CaFe2Ga2C (P4/mmm) was studied in r2SCAN, where its Fe–C nearest-neighbor distance equals 1.95 Å, its Fe–Ga nearest-neighbor distance equals 2.50 Å and its Ca–C nearest-neighbor distance equals 2.83 Å.
CaIn7 (Fm-3m) was studied in r2SCAN, where its Ca–In nearest-neighbor distance equals 3.33 Å and its d_NN(In–In) equals 3.33 Å.
Within r2SCAN+rVV10, RbTe2F9 (P-1) is found to have a Te–F nearest-neighbor distance of 1.88 Å and a Rb–F nearest-neighbor distance of 2.80 Å.
Sr2MgPd4Sn3 (P-4m2) was studied in r2SCAN, where its Pd–Sn nearest-neighbor distance equals 2.65 Å, its Mg–Pd nearest-neighbor distance equals 2.70 Å and its Sr–Pd nearest-neighbor distance equals 3.49 Å.
Within r2SCAN, Mg(NO3)2 (Pca2_1) is found to have a N–O nearest-neighbor distance of 1.24 Å and a Mg–O nearest-neighbor distance of 2.07 Å.
Ba5PbP2 (I4/mcm) was studied in r2SCAN+rVV10, where its Ba–P nearest-neighbor distance equals 3.11 Å and its Ba–Pb nearest-neighbor distance equals 3.83 Å.
K2AgAuTe2 (P-6m2) was studied in r2SCAN+rVV10, where its Ag–Te nearest-neighbor distance equals 2.73 Å, its Au–Te nearest-neighbor distance equals 2.73 Å and its K–Te nearest-neighbor distance equals 3.61 Å.
Within r2SCAN, Sr2BN2I (P2_1/m) is found to have a B–N nearest-neighbor distance of 1.34 Å, a Sr–N nearest-neighbor distance of 2.50 Å and a Sr–I nearest-neighbor distance of 3.48 Å.
Within r2SCAN, BaCa2Ga2 (I4/mmm) is found to have a d_NN(Ga–Ga) of 2.46 Å, a Ca–Ga nearest-neighbor distance of 3.18 Å and a Ba–Ga nearest-neighbor distance of 3.82 Å.
Within r2SCAN, Y2Ru3 (Cmce) is found to have a d_NN(Ru–Ru) of 2.43 Å and an Y–Ru nearest-neighbor distance of 2.97 Å.
Ag4BeCl6 (Cc) was studied in r2SCAN+rVV10, where its Be–Cl nearest-neighbor distance equals 2.00 Å and its Ag–Cl nearest-neighbor distance equals 2.50 Å.
Within r2SCAN+rVV10, C8H10O3 (P2_1) is found to have a H–O nearest-neighbor distance of 0.98 Å, a C–H nearest-neighbor distance of 1.08 Å, a C–O nearest-neighbor distance of 1.24 Å and a d_NN(C–C) of 1.35 Å.